Computed values

Task: estimate the r2SCAN+rVV10 result for La2O3(110) (Ia-3)/Na2O(110) (Fm-3m).
Answer: work of separation W_sep 1.63 J/m2, closest atomic contact across the interface 2.22 Å and interface dipole Δ 0.0102 eV

Q: What does r2SCAN+rVV10 give for MnIr(101) (P4/mmm)/Al2O3(01-12) (R-3c), fit 2 (remark: this method failed a lab check: work of separation)?
A: The work of separation W_sep is 1.64 J/m2.

Q: What does r2SCAN+rVV10 give for AlF3(01-12) (R-3c)/MgF2(100) (P42/mnm)?
A: The work of separation W_sep is 1.26 J/m2, the closest atomic contact across the interface is 1.78 Å and the interface dipole Δ is 1.96 eV.

Q: What does r2SCAN+rVV10 give for Ag(111) (Fm-3m)/CuAlS2(110) (I-42d) (remark: this method failed a lab check: work of separation)?
A: The work of separation W_sep is 0.90 J/m2.

Task: estimate the r2SCAN+rVV10 result for RbLaO2(0001) (R-3m)/BAs(110) (F-43m).
Answer: work of separation W_sep 0.339 J/m2, closest atomic contact across the interface 3.51 Å and interface dipole Δ -3.08 eV

Task: estimate the r2SCAN+rVV10 result for ScF3(100) (Pm-3m)/BaZrO3(100) (Pm-3m).
Answer: work of separation W_sep 1.78 J/m2, closest atomic contact across the interface 2.01 Å and interface dipole Δ 4.66 eV

Task: estimate the r2SCAN+rVV10 result for LaZn(100) (Pm-3m)/Fe2B(001) (I4/mcm).
Answer: work of separation W_sep 3.71 J/m2, closest atomic contact across the interface 2.90 Å and ΔΦ (LaZn relative to Fe2B) -2.30 eV

Q: What does r2SCAN+rVV10 give for Ge(100) (Fd-3m)/WSe2(0001) (P63/mmc)?
A: The work of separation W_sep is 0.39 J/m2, the closest atomic contact across the interface is 2.98 Å and the interface dipole Δ is 0.12 eV.

Q: What does r2SCAN+rVV10 give for Pt(111) (Fm-3m)/SnWO4(010) (Pnna) (remark: this method failed a lab check: work of separation)?
A: The work of separation W_sep is 1.46 J/m2.

Task: estimate the r2SCAN+rVV10 result for R-3m Sb2Te2Se(0001) on P42/mnm SnO2(101).
Answer: work of separation W_sep 0.429 J/m2, closest atomic contact across the interface 2.85 Å and interface dipole Δ -0.980 eV

Task: estimate the r2SCAN+rVV10 result for NaMgF3(010) (Pnma)/InGa3N4(010) (Cm) [wurtzite (11-20)].
Answer: work of separation W_sep 1.53 J/m2, closest atomic contact across the interface 2.02 Å and interface dipole Δ -0.401 eV

Task: estimate the r2SCAN+rVV10 result for AlGaN2(010) (Pmc21) [wurtzite (10-10)]/KAlF4(001) (P4/mbm).
Answer: work of separation W_sep 0.384 J/m2, closest atomic contact across the interface 2.69 Å and interface dipole Δ 0.872 eV